Q: What does optB88-vdW give for SrO in P63/mmc?
A: The conventional cell volume is 82.02 Å³ and the number of formula units Z is 2.